Calculated properties

monoclinic Sc2MnFeCGe2 (Cm, #8) by GGA-PBEsol => net moment 0.18 μB per atom
Zr2Ni4GaAl (P-3m1) by r²SCAN => shear modulus 67.0 GPa, Young's modulus 177 GPa, Poisson ratio 0.32, density 7.40 g/cm³, hydrostatic bulk modulus 163 GPa, universal anisotropy index 0.07
trigonal BaPbBO3Br (P3, #143), +2.4% (0001) biaxial strain by GGA-PBEsol => lowest optical phonon at the zone centre (negative if imaginary) 51.95 cm⁻¹, mean electronic relative permittivity 3.432, long-wavelength refractive index (mean over directions) 1.853, birefringence (extraordinary less ordinary index) -0.045
rhombohedral Ba2SrTeO6 (R-3, #148) by r²SCANh => net moment 0.00 μB per atom
rhombohedral Li6SeO6 (R-3, #148) by r²SCAN => computed band gap 3.15 eV
cubic gadolinium tin oxide Gd2Sn2O7 (Fd-3m, #227), 300 K by r²SCAN => frequency below which heat is carried (50%) 50 cm-1, frequency below which heat is carried (90%) 177 cm-1
interface between VH2 and diamond (111) by r²SCAN with HSE06 band edges (remark: this method failed its lab check) => electron barrier 4.82 eV, hole barrier 0.48 eV
tetragonal strontium iridium palladium silicide SrIrPdSi2 (I-4m2, #119) by r²SCAN => interband ε2 (0.5 eV) 51, interband ε2 (0.75 eV) 38, interband ε2 (1 eV) 31, interband ε2 (1.25 eV) 18, interband ε2 (1.5 eV) 16, interband ε2 (2 eV) 11
triclinic C10H20CuN2O4 (P1, #1) by HSE => sizes of the largest moments within atomic spheres (Cu) 0.72 μB
Y2SSeH2 (P-3m1) by GGA-PBEsol => lowest optical phonon at the zone centre (negative if imaginary) 129.8 cm⁻¹, mean electronic relative permittivity 8.509, long-wavelength refractive index (mean over directions) 2.917, birefringence (extraordinary less ordinary index) -0.107
tetragonal Pd2Ag2Zn intermetallic (I4/mmm, #139) by r²SCAN => colour CIELAB (L*) 82, colour CIELAB (a*) -3, colour CIELAB (b*) 6, colour CIELAB (C*) 6
orthorhombic Ti3Nb2Pt intermetallic (Cmmm, #65) by r²SCAN => electrons per atom (filled shells, Ti 3d) 2.8, band centre from the Fermi level (filled shells, Ti 3d) -1.52 eV, electrons per atom (filled shells, Nb 4d) 4.5, band centre from the Fermi level (filled shells, Nb 4d) -1.56 eV, electrons per atom (filled shells, Pt 5d) 8.8, band centre from the Fermi level (filled shells, Pt 5d) -4.29 eV